First-principles data

B2 cobalt monoaluminide, +1.6% equibiaxial strain in (001), other strain components zero / PBEsol / resistivity times mean free path, ρλ (in the basal plane) 16.26 10⁻¹⁶ Ω m² / resistivity times mean free path, ρλ (along c) 18.64 10⁻¹⁶ Ω m² / energy relative to the unstrained cell 7.791 meV/atom / mean in-plane stress, positive in tension 6.622 GPa
TlScO2 (space group R-3m) / HSE06 (remark: without LO-TO splitting) / top optical phonon 522 cm⁻¹